Calculated properties

Ge1 Ir1 Te1 (#14), CB electrons
functional: HSE06+SOC
Seebeck coefficient at 600 K (doping 1e+18 per cm³): -688 μV/K
Seebeck coefficient at 600 K (doping 1e+19 per cm³): -492 μV/K
Seebeck coefficient at 600 K (doping 1e+20 per cm³): -309 μV/K
Seebeck coefficient at 600 K (doping 1e+21 per cm³): -149 μV/K

Ge1 Sc3 Se2 (#71)
functional: r2SCAN
states at the Fermi level: 0.31 per eV per atom

C$_{12}$H$_{12}$BiCl$_{3}$N$_{2}$ (#2)
functional: r2SCAN+rVV10 shifted to the HSE06 gap
onset of direct absorption at 1 per μm: 4.47 eV
calculated onset above band gap: 0.17 eV
onset of direct absorption at 10 per μm: 5.17 eV
direct absorption at 589 nm: 0.00 per μm
efficiency of an ideal solar cell 0.5 μm thick by direct absorption: 0.0 %

C$_{8}$H$_{2}$Cl$_{2}$O$_{4}$Zn (#14)
functional: HSE06
calculated band gap: 4.00 eV

bulk 2H-MoS$_{2}$, Li hopping between interstitial positions, q = +1
functional: r2SCAN
migration barrier (within the (0 0 1) plane): 0.53 eV

R-3m PdCoO2(0001) on Cmcm MgTi2O5(001)
functional: r2SCAN+rVV10
shortest distance across: 1.98 Å
interface dipole: -0.08 eV

Al2 O5 Ti1 (#36), holes in the valence band
functional: HSE06+SOC
Seebeck coefficient at 300 K (doping 1e+18 per cm³): 722 μV/K
Seebeck coefficient at 300 K (doping 1e+19 per cm³): 525 μV/K
Seebeck coefficient at 300 K (doping 1e+20 per cm³): 331 μV/K
Seebeck coefficient at 300 K (doping 1e+21 per cm³): 164 μV/K

F6 Ni1 Rh1 (#148)
functional: r2SCAN+SOC
largest spin moment on one atom: 1.785 μB
largest orbital moment on one atom, in size: 0.079 μB

AgInP2Se6 (P-31c), Br on Se's site
functional: r2SCAN+rVV10 with HSE06 band edges
unpaired electrons (charge +1): 0.00
unpaired electrons (charge 0): 1
unpaired electrons (charge -1): 0.00

Ce2 O2 Po1 (#139)
functional: r2SCAN
mean Bader basin volume (Ce): 19.9 Å³
mean Bader basin volume (Po): 44.6 Å³
mean Bader basin volume (O): 13.6 Å³

wurtzite-derived Mg$_{2}$SbN$_{3}$ (#36), Sb$_{N}$ center, site 8b, x/a = 0.16, y/b = 0.17, z/c = 0.39
functional: r2SCAN with HSE06 band edges
remark: further charges may be stable
transition level below conduction band (+4/+3): 2.25 eV
transition level above valence band (+3/+2): 0.80 eV
transition level below conduction band (+3/+2): 1.91 eV
transition level above valence band (+2/+1): 1.23 eV
transition level below conduction band (+2/+1): 1.47 eV
transition level above valence band (+1/0): 1.57 eV

Al4 Co1 Gd1 Si2 (#123)
functional: r2SCAN
plasma frequency: 3.28 eV
rms Fermi velocity: 5.86 ×10⁵ m/s
resistivity times mean free path: 28.5 ×10⁻¹⁶ Ω m²
lowest plasma frequency: 2.97 eV
highest plasma frequency: 3.43 eV
resistivity times mean free path along best axis: 26.9 ×10⁻¹⁶ Ω m²

Al3 Cu2 Ta1 (#99)
functional: MACE-MPA-0 (machine-learned potential)
remark: without LO-TO splitting
top optical phonon: 274 cm-1

Re1 S1 Te1 (#216), evaluated at temperature T = 300 K
functional: r2SCAN
lattice thermal conductivity: 13 W/(m K)
isotopically pure lattice thermal conductivity: 13 W/(m K)
lattice thermal conductivity in 100 nm grains: 5.6 W/(m K)
lattice thermal diffusivity: 7.4 mm²/s
isochoric heat capacity: 1.72 MJ/(m³ K)
heat capacity weighted anharmonic linewidth percent of frequency: 0.28

Au3 In2 Sn2 (#12)
functional: r2SCAN
states at the Fermi level: 0.36 per eV per atom

AlB2-type YbSi$_{2}$
functional: r2SCAN
bulk modulus: 80 GPa

F1 O3 Ra2 Sc1 (#107), evaluated at temperature T = 600 K
functional: r2SCAN
median free path (heat carriers): 18 nm
median speed (heat carriers): 2.1 km/s
median lifetime (heat carriers): 7.3 ps

Sr6Pd2Au (P-31m)
functional: r2SCAN
colour CIELAB (L*): 84
colour CIELAB (a*): -7
colour CIELAB (b*): 16
colour CIELAB (C*): 18

Ba1 Bi1 Na1 O6 Ti1 (#216)
functional: r2SCAN
mean electron mass: 0.35 m_e

monoclinic HfO$_{2}$(10$\bar{1}$) on top of BaTe$_{2}$(112)
functional: r2SCAN+rVV10
work of separation: 1.10 J/m²
shortest distance across: 2.52 Å
interface dipole: 0.0201 eV

V3Mo2Ru (Cmmm)
functional: r2SCAN
volume: 14.0 Å³/atom

FeIr5Al4 (P4/mmm)
functional: r2SCAN
elastic constant (C11): 402 GPa
elastic constant (C12): 163 GPa
elastic constant (C13): 192 GPa
elastic constant (C33): 369 GPa
elastic constant (C44): 146 GPa
elastic constant (C66): 146 GPa

F4 Ra1 Sr1 (#141)
functional: r2SCAN
electrons per atom (filled shells, F 2p): 5.8
band centre from the valence band top (filled shells, F 2p): -0.89 eV

21R-SiC (#160), B$_{Si}$ center, 3a site (0, 0, 0.24), most favorable growth conditions for the defect
functional: r2SCAN with HSE06 band edges
remark: further charges may be stable
formation energy with Fermi level at valence band top (charge -1): 2.98 eV